First-principles data

With r2SCAN, we obtain for LiY<sub>2</sub>IrO<sub>6</sub> (P2<sub>1</sub>/c) a sizes of spin moments (with spin-orbit coupling, Ir) of 0.71 μB.